Crystal; Space group; Method; Remark; Result
Zr3S2Se2Te2; P3m1; DFT-LDA; -; average volume per atom 24.2 Å³ per atom
ordered Sc4ZrZn0.5Hg0.5; I4/mmm; MACE-MPA-0 (machine-learned potential); -; lowest ω_opt(Γ) (< 0 if imaginary) 56.38 cm-1
In2Sn7; P-31m; DFT (r2SCAN); -; "Vzz at the In nucleus 0.83 ×10²¹ V/m²; asymmetry parameter of the electric field gradient at In 0.00; magnitude of CQ(In) 15.5 MHz; max. NQR freq. (In) 2.58 MHz"
half-Heusler TiPtSn; -; r²SCAN shifted to the HSE06 gap; -; "coefficient of direct absorption for 589 nm light 0.00 per μm; theoretical maximum power conversion efficiency of a 0.5 μm thick solar cell from direct absorption 9.9 %"
C2H6TeI2; C2/c; r²SCAN+rVV10; -; "shortest C–H distance 1.09 Å; shortest C–Te distance 2.13 Å; shortest Te–I distance 2.94 Å"
CdZn3Se3Te; R3m; DFT-LDA; doubtful: it includes the strain energy of another functional's geometry; formation enthalpy -0.53 eV/atom
KPuP2S7; P2_1/c; r²SCAN shifted to the HSE06 gap; -; "direct-transition absorption onset at α = 1 × 10⁴ cm⁻¹ 3.18 eV; calculated excess of the optical onset over the energy gap 0.03 eV; direct-transition absorption onset at α = 10 × 10⁴ cm⁻¹ 4.94 eV; coefficient of direct absorption for 589 nm light 0.00 per μm; theoretical maximum power conversion efficiency of a 0.5 μm thick solar cell from direct absorption 2.0 %"
Mn3Pd7; C2/m; DFT (r2SCAN); -; "second-order elastic constant C44 86.5 GPa; second-order elastic constant C55 38.7 GPa; second-order elastic constant C66 86.0 GPa; second-order elastic constant C15 20.9 GPa; second-order elastic constant C25 4.9 GPa; second-order elastic constant C35 -22.7 GPa"
K3U3VSe8; R-3m; r²SCAN+rVV10; -; "occupied V 3d band centre relative to EF -1.25 eV; 4p-projected electron count per Se site in the occupied bands 4.6; occupied Se 4p band centre relative to EF -3.06 eV"
NbVO5; Pnma; DFT (r2SCAN); -; "me* along c 0.70 m₀; effective electron mass in the a direction 0.81 m₀; b-axis electron effective mass 0.81 m₀"
Ti5Si4 (001) (P4_12_12) covered by Ag (100) (Fm-3m); -; r²SCAN+rVV10; -; "interfacial work of separation 2.47 J/m²; smallest cross-interface atomic separation 2.52 Å; contact potential difference (CPD) 0.64 eV"
α-BaZn2As2; -; hybrid DFT (HSE06); -; formation enthalpy -0.81 eV/atom
DyH3; P-3c1; hybrid DFT (HSE06); -; "ratio of a-axis electrical conductivity to relaxation time at 300 K without doping 0.011 ×10¹⁸ per Ω m s; ratio of a-axis electrical conductivity to relaxation time at 600 K without doping 0.27 ×10¹⁸ per Ω m s; ratio of a-axis electrical conductivity to relaxation time at 900 K without doping 0.97 ×10¹⁸ per Ω m s; intrinsic c-axis conductivity normalised by the relaxation time τ at 300 K 0.012 ×10¹⁸ per Ω m s; intrinsic c-axis conductivity normalised by the relaxation time τ at 600 K 0.27 ×10¹⁸ per Ω m s; intrinsic c-axis conductivity normalised by the relaxation time τ at 900 K 0.98 ×10¹⁸ per Ω m s"
Co3AsP; Pnma; r²SCAN+rVV10; -; average volume per atom 12.9 Å³ per atom
MgZnSiO4; Pnma; DFT (r2SCAN); -; "mass density 4.12 g/cc; decomposition energy ΔEd (compound minus competing phases) 28 meV per atom; atomization energy per atom 5.39 eV/atom"
BaPaBeAs3; P21/m; r²SCAN+rVV10; -; "magnitude of CQ(Be) 0.162 MHz; max. NQR freq. (Be) 0.082 MHz"